Computed values

compound, space group, case, method, result
Na2CuSb, Cmcm, temperature: 300, r2SCAN+rVV10, phonon thermal conductivity along the c axis at 300 K from r2SCAN Boltzmann transport calculations 1.84 W/(m·K)
RuSeTe(010) slab, P21/c, 12.3-Å-thick slab, HISS+SOC, theoretical minimum direct energy gap 1.571 eV
orthorhombic Bi2O2S(021) with a body-centered tetragonal In(110) overlayer, -, -, r2SCAN+rVV10, smallest cross-interface atomic separation 2.26 Å
MgHfWO6, P42nm, -, r2SCAN meta-GGA, first-order pressure coefficient of the electronic gap 14.2 meV/GPa; theoretical change in band gap per unit volumetric strain -2.62 eV; theoretical a_V (lowest direct gap) -2.99 eV; bulk modulus 184 GPa
DyGa3, P63/mmc, -, r2SCAN meta-GGA, number of electrons in occupied 5d states per Dy atom 2.4; occupied Dy 5d band centre relative to E_F -2.67 eV; number of electrons in occupied 4s states per Ga atom 1.1; occupied Ga 4s band centre relative to E_F -6.28 eV; number of electrons in occupied 4p states per Ga atom 2.0; occupied Ga 4p band centre relative to E_F -3.49 eV
La2MnPt3Ga4, P-4m2, -, r2SCAN meta-GGA, modulus of rigidity (G) 30.3 GPa; Young's modulus of elasticity 83.3 GPa; ν 0.38; mass per unit volume 10.1 g/cm3; bulk modulus 113 GPa; elastic anisotropy (universal index) 0.61
InAlN2, I-42d, -, r2SCAN meta-GGA, indium phonon band centre 165 1/cm; aluminum phonon band centre 423 1/cm; nitrogen phonon band centre 566 1/cm
Ta2Co3Ga, P63/mmc, -, r2SCAN meta-GGA, ⟨q_Bader⟩(Ta) 0.84 e; ⟨q_Bader⟩(Co) -0.42 e; ⟨q_Bader⟩(Ga) -0.41 e
K2Co(NO2)2Cl2, P-1, -, r2SCAN+U, enthalpy of formation -1.10 eV/atom
Ag2In2Se3S, C2, holes, HSE06 + spin-orbit coupling, Seebeck coefficient at 600 K and a carrier concentration of 1e+18 cm⁻³ 594 uV/K; Seebeck coefficient at 600 K and a carrier concentration of 1e+19 cm⁻³ 399 uV/K; Seebeck coefficient at 600 K and a carrier concentration of 1e+20 cm⁻³ 226 uV/K; Seebeck coefficient at 600 K and a carrier concentration of 1e+21 cm⁻³ 103 uV/K
CaSc4Rh5, P4/mmm, -, r2SCAN meta-GGA, L* value 76; CIELAB red-green coordinate a* 1; CIELAB b* 26; chroma in the CIE L*a*b* colour space 26
V2Ni2In, P4/mbm, -, r2SCAN meta-GGA, theoretical bandgap 0.00 eV
EuCuScTe3, Cmcm, -, r2SCAN+rVV10, number of electrons in occupied 5d states per Eu atom 1.5; number of electrons in occupied 4f states per Eu atom 6.9; DOS-weighted average of E − E_VBM over occupied Eu 4f states -0.20 eV; number of electrons in occupied 3d states per Cu atom 9.8; DOS-weighted average of E − E_VBM over occupied Cu 3d states -3.05 eV; number of electrons in occupied 3d states per Sc atom 1.7
W2S3Te, P3m1, uniaxial [11-20] strain of -2%, HSE06+D3(BJ), theoretical bandgap 1.03 eV
orthorhombic OsP2(101)/orthorhombic Sr3Sn2O7(100) heterojunction, -, -, r2SCAN+rVV10 with HSE06 band edges, band offset VBM(film) − VBM(substrate) 3.75 eV; band offset CBM(film) − CBM(substrate) 1.00 eV
orthorhombic SiSe2(110)/orthorhombic Sr3P4(110) heterojunction, -, -, r2SCAN+rVV10 with HSE06 band edges, band offset VBM(film) − VBM(substrate) -1.89 eV; band offset CBM(film) − CBM(substrate) -0.738 eV
TbCo2B2, I4/mmm, -, r2SCAN meta-GGA, terbium phonon band centre 112 1/cm; cobalt phonon band centre 273 1/cm; boron phonon band centre 530 1/cm
ZrNiCd, Cmcm, -, r2SCAN meta-GGA, DOS(E_F) 0.39 per eV per atom
PdCuGa5, C2/c, -, r2SCAN meta-GGA, average Bader volume of Pd 19.4 Å^3; average Bader volume of Cu 15.2 Å^3; average Bader volume of Ga 16.2 Å^3
rhombohedral BaCeO3, R-3c, holes, HSE06 + spin-orbit coupling, Seebeck coefficient at 900 K and a carrier concentration of 1e+18 cm⁻³ 785 uV/K; Seebeck coefficient at 900 K and a carrier concentration of 1e+19 cm⁻³ 587 uV/K; Seebeck coefficient at 900 K and a carrier concentration of 1e+20 cm⁻³ 392 uV/K; Seebeck coefficient at 900 K and a carrier concentration of 1e+21 cm⁻³ 217 uV/K
NaZnAsS3, P21/m, -, r2SCAN+rVV10, electron effective mass along [010] 0.17 mₑ; effective mass of electrons at an angle of 3° to the crystallographic c axis 1.2 mₑ; electron effective mass m* along a direction tilted 3° from the reciprocal axis a* 6.0 mₑ
layered perovskite Li2La2Ti3O10, -, holes, r2SCAN + spin-orbit coupling, peak thermoelectric power factor per relaxation time at 300 K 32 ×10¹⁰ W/(m K² s); peak thermoelectric power factor per relaxation time at 600 K 50 ×10¹⁰ W/(m K² s); peak thermoelectric power factor per relaxation time at 900 K 58 ×10¹⁰ W/(m K² s)
HgZn3Te4, I-42m, "temperature: 300, mass of: Hg, mass: 65.4", "Boltzmann equation in r2SCAN+rVV10, with Hg's mass set to 65.4", "directionally averaged κ_L at 300 K from the r2SCAN phonon BTE with one element's mass altered 5.74 W/(m·K); largest principal value of the r2SCAN BTE lattice thermal conductivity tensor at 300 K with the mass of one element artificially altered 5.97 W/(m·K); lowest directional κ_L at 300 K (r2SCAN, phonon BTE, mass of one element altered) 5.29 W/(m·K); r2SCAN-BTE phonon thermal conductivity anisotropy factor (highest/lowest direction) at 300 K after changing the atomic mass of one element 1.13; isotopically pure average lattice thermal conductivity at 300 K (r2SCAN, BTE, one element's mass changed) 5.83 W/(m·K); mean phonon Γ/ω at 300 K (r2SCAN BTE, atomic mass of one species altered) 1.58 %"
Ba2Rh4InSb3, P-4m2, -, r2SCAN meta-GGA, volume 23.1 Å³/atom